Computed values

Formula & Space group & Method & Result \\
\hline
SrLaY2S4 & P2/m, no. 10 & r²SCAN & ε_2^inter(0.5 eV) 35; ε_2^inter(0.75 eV) 12; ε_2^inter(1 eV) 4.2; ε_2^inter(1.25 eV) 2.1; ε_2^inter(1.5 eV) 1.5; ε_2^inter(2 eV) 1.9 \\
ErCoGe2 & Cmcm & r²SCAN & ε_2^inter(0.5 eV) 41; ε_2^inter(0.75 eV) 28; ε_2^inter(1 eV) 20; ε_2^inter(1.25 eV) 16; ε_2^inter(1.5 eV) 16; ε_2^inter(2 eV) 11 \\
AgIr5S8 & F-43m, no. 216 & r²SCAN & ε_2^inter(0.5 eV) 14; ε_2^inter(0.75 eV) 36; ε_2^inter(1 eV) 22; ε_2^inter(1.25 eV) 11; ε_2^inter(1.5 eV) 6.6; ε_2^inter(2 eV) 9.5 \\
Cu7Ag & P4/mmm, no. 123 & r²SCAN & ε_2^inter(3 eV) 6.5; ε_2^inter(5 eV) 6.3 \\
LaAu3Ga3 & Pmmn, no. 59 & r²SCAN & ε_2^inter(0.5 eV) 74; ε_2^inter(0.75 eV) 63; ε_2^inter(1 eV) 47; ε_2^inter(1.25 eV) 35; ε_2^inter(1.5 eV) 26; ε_2^inter(2 eV) 18 \\
TaV3Ru4 & R-3m & r²SCAN & ε_2^inter(0.5 eV) 84; ε_2^inter(0.75 eV) 71; ε_2^inter(1 eV) 48; ε_2^inter(1.25 eV) 35; ε_2^inter(1.5 eV) 32; ε_2^inter(2 eV) 33 \\
La2Ni3PdGa2 & P3m1, no. 156 & r²SCAN & ε_2^inter(3 eV) 11; ε_2^inter(5 eV) 6.3 \\
WPd4Au & Pmmm & r²SCAN & ε_2^inter(0.5 eV) 56; ε_2^inter(0.75 eV) 46; ε_2^inter(1 eV) 47; ε_2^inter(1.25 eV) 44; ε_2^inter(1.5 eV) 42; ε_2^inter(2 eV) 31 \\
HfAgAu6 & C2/m, no. 12 & r²SCAN & ε_2^inter(0.5 eV) 65; ε_2^inter(0.75 eV) 45; ε_2^inter(1 eV) 32; ε_2^inter(1.25 eV) 33; ε_2^inter(1.5 eV) 24; ε_2^inter(2 eV) 17 \\
Nb5Ru10ZnB4 & P4/m, no. 83 & r²SCAN & ε_2^inter(0.5 eV) 23; ε_2^inter(0.75 eV) 13; ε_2^inter(1 eV) 13; ε_2^inter(1.25 eV) 20; ε_2^inter(1.5 eV) 26; ε_2^inter(2 eV) 30 \\
YPt3Zn2 & P6_3/mmc, no. 194 & r²SCAN & ε_2^inter(0.5 eV) 79; ε_2^inter(0.75 eV) 54; ε_2^inter(1 eV) 43; ε_2^inter(1.25 eV) 27; ε_2^inter(1.5 eV) 19; ε_2^inter(2 eV) 10 \\
Ba2AuSn & P4/mmm, no. 123 & r²SCAN & ε_2^inter(0.5 eV) 32; ε_2^inter(0.75 eV) 18; ε_2^inter(1 eV) 16; ε_2^inter(1.25 eV) 16; ε_2^inter(1.5 eV) 16; ε_2^inter(2 eV) 17 \\